Computed values

Li<sub>2</sub>In<sub>2</sub>TeS<sub>3</sub> [C2, #5] was studied in r2SCAN+rVV10, where its E_above_hull equals 20 meV per atom, its E<sub>coh</sub> equals 3.54 eV per atom, its crystallographic density D<sub>x</sub> equals 3.93 g/cm³ and its ΔH<sub>f</sub> (incl. SOC) equals -1.008 eV per atom. KNaTl<sub>2</sub>Br<sub>8</sub> [I-4, #82] was studied in r2SCAN+rVV10, where its heat of formation equals -1.01 eV per atom. Zr<sub>4</sub>FeCo [I422, #97] was studied in DFT (r2SCAN), where its net spin moment equals 0.00 μ_B/atom. Within r2SCAN+rVV10, the zircon-type hafnium silicate (101)/zinc-blende beryllium telluride (110) interface is found to have a work of separation per unit area of 0.512 J/m^2, a d<sub>min</sub> (film–substrate) of 1.52 Å and an interface dipole of -0.682 eV. Ti3V3Au2 [Pmm2] was studied in DFT (r2SCAN), where its product of resistivity and electron mean free path along the least favourable axis equals 28.9 ×10⁻¹⁶ Ω m² and its charge-current spin polarization P<sub>j</sub> equals -17 %. Within DFT (r2SCAN), Hf4SnSi [P4/mcc] is found to have an electronic DOS at the Fermi energy of 0.37 per eV per atom. Within Boltzmann equation in PET-MAD, on a structure that the potential relaxed and DFT didn't, yttrium borate [C2/c, #15] (temperature: 300) is found to have a fractional contribution of the wave-like channel to κ<sub>ph</sub> at room temperature from the BTE using a machine-learning potential (MLP) of 6.72 %, a fraction of the scattering of heat-carrying phonons arising from four-phonon (4ph) processes at room temperature in a Boltzmann transport calculation with a machine learning interatomic potential (MLIP) of 3.5 %, a Λ<sub>50</sub> at room temperature (phonon BTE, MLIP) of 51.1 nm, a MLIP lattice thermal conductivity in the a direction at room temperature from the phonon BTE of 5.80 W/(m K), a BTE-calculated LTC along the b axis at room temperature using a machine-learning force field (MLFF) of 6.08 W/(m K) and a κ<sub>L</sub> along c at room temperature (MLIP-BTE) of 6.99 W/(m K). Within DFT (r2SCAN), Ba<sub>2</sub>ZnAl<sub>4</sub>Si<sub>3</sub> [P-4m2, #115] is found to have a computed band-gap energy of 0.00 eV. Within DFT (r2SCAN), V<sub>2</sub>CoPt<sub>8</sub> [C2/m, #12] is found to have a principal EFG component V<sub>zz</sub> at the V site of -1.21 ×10²¹ V/m², a V NQCC (absolute value) of 1.52 MHz and a highest nuclear quadrupole resonance frequency of vanadium of 0.325 MHz. Within r2SCAN shifted to the HSE06 gap, Ba2SrCu2HgO6 [P4/mmm] is found to have a computed blueshift of the absorption onset from the bandgap of 0.96 eV, a direct absorption edge (α = 10 μm⁻¹) of 2.63 eV, an α<sub>dir</sub>(589 nm) of 0.00 per μm and a photovoltaic efficiency limit of a 0.5 μm film from direct optical transitions of 6.0 %. K<sub>2</sub>CrSb<sub>2</sub>S<sub>6</sub> [C2/m, #12] was studied in r2SCAN+rVV10, where its m(Cr) equals 2.64 μ_B and its m(Sb) equals -0.03 μ_B. strontium pyroborate [P2<sub>1</sub>/c, #14] was studied in DFT (r2SCAN), where its E_above_hull equals 3 meV per atom, its E<sub>coh</sub> equals 6.38 eV per atom and its crystallographic density D<sub>x</sub> equals 3.74 g/cm³. CaY<sub>2</sub>Si<sub>2</sub>S<sub>8</sub> [Cc, #9] was studied in DFT (r2SCAN), where its Si–S nearest-neighbor distance equals 2.10 Å, its Y–S nearest-neighbor distance equals 2.71 Å and its Ca–S nearest-neighbor distance equals 2.80 Å. Within HSE06 + SOC, hole-type charge carriers in Sr<sub>3</sub>SnSe<sub>4</sub> [Pmm2, #25] is found to have a thermoelectric power (TEP) at 900 K with doping of 1e+18 per cubic centimetre of 528 μV/K, a thermoelectric power (TEP) at 900 K with doping of 1e+19 per cubic centimetre of 342 μV/K and a thermoelectric power (TEP) at 900 K with doping of 1e+20 per cubic centimetre of 162 μV/K. Within DFT (r2SCAN), HfTi<sub>4</sub>Nb<sub>2</sub> [R-3m, #166] is found to have a product of resistivity and electron mean free path along the least favourable axis of 19.3 ×10⁻¹⁶ Ω m². SmCuPb [P6<sub>3</sub>mc, #186] was studied in DFT (r2SCAN), where its number of electrons in occupied 5d states per Sm atom equals 2.2, its Sm 5d-band center vs. E<sub>F</sub> (occupied states) equals -2.42 eV, its number of electrons in occupied 3d states per Cu atom equals 9.7, its Cu 3d-band center vs. E<sub>F</sub> (occupied states) equals -3.28 eV, its number of electrons in occupied 6s states per Pb atom equals 1.5 and its Pb 6s-band center vs. E<sub>F</sub> (occupied states) equals -9.34 eV. C<sub>6</sub>H<sub>8</sub>FeN<sub>8</sub>O<sub>2</sub>S<sub>2</sub> [C2/c, #15] was studied in r2SCAN+rVV10, where its opposite-spin valence band edge below the VBM equals 1.39 eV and its energy of the other spin channel's band edge above the conduction band minimum equals 0.53 eV. Holes in Al2WO6 [P42/mnm] was studied in HSE06 + SOC, where its thermoelectric power (TEP) at 900 K with doping of 1e+18 per cubic centimetre equals 698 μV/K, its thermoelectric power (TEP) at 900 K with doping of 1e+19 per cubic centimetre equals 500 μV/K, its thermoelectric power (TEP) at 900 K with doping of 1e+20 per cubic centimetre equals 304 μV/K and its thermoelectric power (TEP) at 900 K with doping of 1e+21 per cubic centimetre equals 127 μV/K. Within r2SCAN+rVV10, the (10-1) surface of Mn2TaS6 [C2/m] (ending in 2 S over 4 S) is found to have a surface energy per unit area of 0.16 J/m^2. Within DFT (r2SCAN), Rb3Cu2MgCl9 [P-3m1] is found to have an average electron effective mass of 1.10 mₑ. Within DFT (r2SCAN), Ti<sub>5</sub>NiRh<sub>4</sub> [P4/mmm, #123] is found to have an ω<sub>p</sub> of 4.56 eV, a square root of the mean-square Fermi velocity of 3.29 ×10⁵ m/s, a ρ<sub>0</sub> × λ of 8.29 ×10⁻¹⁶ Ω m², a ħω_p,min of 2.96 eV, a maximum Drude plasma frequency of 5.17 eV and a product of resistivity and electron mean free path along the most favourable axis of 6.42 ×10⁻¹⁶ Ω m². 121Sb Mössbauer spectroscopy of RaSbO<sub>2</sub>At [Cmcm, #63] was studied in r2SCAN+rVV10, where its chemical isomer shift of antimony with respect to InSb equals -3.42 mm/s, its quadrupolar coupling constant at the Sb nucleus equals 11.34 mm/s, its principal EFG component V<sub>zz</sub> at the Sb site equals -25.9 ×10²¹ V/m² and its η of the EFG at Sb equals 0.33. Within SOGGA, Cu<sub>2</sub>Al<sub>2</sub>SeS<sub>3</sub> [C2, #5] is found to have a mean atomic volume of 18.6 Å³/atom. Sr<sub>2</sub>YPtO<sub>6</sub> [P2<sub>1</sub>/c, #14] was studied in DFT (r2SCAN), where its one-dimensional rms displacement of Sr atoms at 0 K equals 0.043 Å, its one-dimensional rms displacement of Y atoms at 0 K equals 0.034 Å, its one-dimensional rms displacement of Pt atoms at 0 K equals 0.025 Å and its one-dimensional rms displacement of O atoms at 0 K equals 0.060 Å.